Simulation summary

| Crystal | Symmetry | System | Functional | Remark | E_surf [J m-2] |
|---|---|---|---|---|---|
| (520)-oriented η-UO₃ surface | - | - | r2SCAN | - | 0.73 |
| (101)-oriented tetragonal Au₂Tm surface | #139 | top layer Au, then Tm | r2SCAN | - | 1.53 |
| Ta2N | P-31m | (11-20) surface, 10.5 Å film | PBEsol | - | 3.52 |
| Cu18In9Ga8SbO36 | P-3m1 | (10-10) surface | r2SCAN | - | 0.58 |
| (110)-oriented cubic SnRb₂Cl₆ surface | #225 | top layer 2 Cl, then Rb₂SnCl₂ | r²SCAN+rVV10 | - | 0.20 |
| (101)-oriented monoclinic Fe₃Se₄ surface | #12 | - | r2SCAN | - | 0.05 |
| (011)-oriented triclinic NiHg₄Ag₈Ge₃O₁₆ surface | #1 | - | r2SCAN | - | 0.36 |
| (102)-oriented tetragonal GaBe₂CuTe₄ surface | #82 | - | r²SCAN+rVV10 | - | 0.55 |
| (010)-oriented orthorhombic Pt₃FeV₂ surface | #65 | 22.6 Å thick layer | r²SCAN+rVV10 | not the ground state; doubtful: it includes the strain energy of another functional's geometry | 2.89 |
| (011)-oriented monoclinic GaLaSrS₄ surface | #11 | top layer S, then Sr | r²SCAN+rVV10 | - | 0.51 |
| (001)-oriented orthorhombic ScGe surface | #62 | - | r2SCAN | - | 1.19 |
| (-112)-oriented triclinic CrAg₂CO₂F₆ surface | #2 | - | r2SCAN | - | 0.17 |
| (100)-oriented tetragonal Ga₄Ca surface | #139 | 13.0 Å thick layer | PET-MAD-S 1.6 (machine-learned potential) | - | 0.75 |
| (010)-oriented orthorhombic SmBr₃ surface | #63 | top layer Br, then 2 Br | r²SCAN+rVV10 | - | 0.13 |
| (100)-oriented orthorhombic Tb₂BaS₄ surface | #62 | top layer Ba, then S | r²SCAN+rVV10 | - | 0.82 |
| (210)-oriented tetragonal WTa₄ surface | #87 | - | PBEsol | - | 2.88 |